{"formula": "beta-Ga2O3", "sg": "C2/m", "case": "N on O's site next to Zr on Ga's site", "xc": "HSE", "metastable charge-state transition level (4+/3+) referenced to the VBM [eV]": 0.91, "metastable charge-state transition level (4+/3+) under the CBM [eV]": 3.28}